Calculated properties

ScCr$_{2}$Al$_{4}$ (I4/mmm, tetragonal) by r²SCAN -> convex hull distance ΔE$_{hull}$ 65 meV/atom, E$_{coh}$ 3.92 eV/atom, total density of states (TDOS) at E$_{F}$ 0.41 per eV per atom, bare Sommerfeld coefficient 6.86 mJ/(mol K²), D$_{calc}$ 3.80 g/cm3